Calculated properties

When CsMo3S3 [P63/m, No. 176] is calculated with HSE06+SOC, the σaa/τ at zero doping and T = 300 K is 0.0030 ×10¹⁸ per Ω m s, the σaa/τ at zero doping and T = 600 K is 0.0065 ×10¹⁸ per Ω m s, the σaa/τ at zero doping and T = 900 K is 0.0099 ×10¹⁸ per Ω m s, the intrinsic c-axis conductivity per unit relaxation time (σc/τ) at T = 300 K is 190 ×10¹⁸ per Ω m s, the intrinsic c-axis conductivity per unit relaxation time (σc/τ) at T = 600 K is 230 ×10¹⁸ per Ω m s and the intrinsic c-axis conductivity per unit relaxation time (σc/τ) at T = 900 K is 240 ×10¹⁸ per Ω m s.
We ran r2SCAN+rVV10 on Lu2Te5O13 [P-1] and found that its second-order elastic constant C45 is 1.4 GPa, its second-order elastic constant C46 is 0.6 GPa and its second-order elastic constant C56 is -4.8 GPa.
We ran r2SCAN with HSE06 band edges on La on Ba's site in BaSi7N10 [Pc] (in the growth that favours it most) (remark: further charges may be stable) and found that its E_form at the VBM (q = +1) is -1.90 eV.
We ran PET-OMat-S (machine-learned potential) on Fe7Pt2Co5 [P4/mmm, No. 123] and found that its lowest optical phonon frequency at Γ (imaginary shown as negative) is 42.56 1/cm.
We ran PET-OMat-S (machine-learned potential) on BaIn2P2 [P63/mmc] and found that its formation energy from the elements is -0.58 eV per atom.
When Ag2Cr2SnS6 [C2/m, No. 12] is calculated with r2SCAN, the shortest Ag–S distance is 2.35 angstrom, the shortest Cr–S distance is 2.39 angstrom and the shortest Sn–S distance is 2.53 angstrom.
We ran HSE06 on Zr substituting for V (15-fold site) in V6Cr7 [R-3m] (1 in 24) and found that its substitutional energy is 0.65 eV.
When Pd5ZnP [P4/mmm, No. 123] is calculated with r2SCAN, the real part of the dielectric function at 633 nm is -4.0 and the imaginary part of the dielectric constant at a wavelength of 633 nm is 25.